Computed values

Within HSE06, TaSi5C6 (P3m1) is found to have a unit cell volume of 131.2 Å³ and a number of formula units Z of 1.
MgCd2S3 (P3m1) was studied in WC, where its conventional cell volume (6 atoms) equals 143.7 Å³.